Simulation summary

When the interface of Ge with Si grown on Si(110) is calculated with HSE06+SOC, the conduction-band offset (second layer minus the first layer) is -0.144 eV, the valence-band offset (first layer minus the second layer) is 1.09 eV, the computed Eg(first layer) is 0.173 eV and the computed Eg(second layer) is 1.12 eV. Experimentally, the interface of Si with Ge has a conduction band offset of 0.15 eV (in size, n-N isotype heterojunction, C-V intercept) and a valence band offset of 0.81 eV (Ge's edge is the higher, (001) face, pseudomorphic, Ge strained to cubic Si, in situ XPS).

We ran vdW-DF2 on C28H14Cl2N4 (P-1) (remark: doubtful: the gap is so narrow that the bands may be crossed or inverted) and found that its computed smallest valence-to-conduction band gap at the same k-point is 0.079 eV.